Simulation summary

formula; space group; system; functional; remark; result
diarsenic pentoxide; P212121; As-site Sb (SbAs), Wyckoff 4a, (x, y, z) = (0.12, 0.65, 0.9), μ_i fixed by the compound's decomposition products; r²SCAN with HSE06 band edges; -; formation energy at the VBM for charge state 0 0.24 eV
magnesium orthotellurate; R3; interstitial H atom (H_i), at the allowed chemical potentials that minimize its formation energy; r²SCAN with HSE06 band edges; -; "formation energy at the VBM for charge state +1 -2.06 eV; formation energy at the VBM for charge state 0 2.09 eV; formation energy at the VBM for charge state -1 6.33 eV"
dibismuth trimolybdenum dodecaoxide; P21/c; O-site N (NO), 4e position (0.38, 0.21, 0.43), grown under conditions most conducive to this defect; r²SCAN with HSE06 band edges; further charges may be stable; "formation energy at the VBM for charge state +3 0.00 eV; formation energy at the VBM for charge state +2 1.35 eV; formation energy at the VBM for charge state +1 2.74 eV; formation energy at the VBM for charge state 0 4.17 eV; formation energy at the VBM for charge state -1 5.38 eV"
KLYF; P21/c; missing F atom (VF), 4e position (0.04, 0.51, 0.82), grown under conditions most conducive to this defect; r²SCAN with HSE06 band edges; -; "formation energy at the VBM for charge state +1 -6.56 eV; formation energy at the VBM for charge state 0 0.81 eV; formation energy at the VBM for charge state -1 9.52 eV"
CuZn2AlS4; I-42m; Cu antisite on the Zn site (CuZn), at the allowed chemical potentials that minimize its formation energy; r²SCAN with HSE06 band edges; further charges may be stable; "formation energy at the VBM for charge state 0 0.18 eV; formation energy at the VBM for charge state -1 1.28 eV"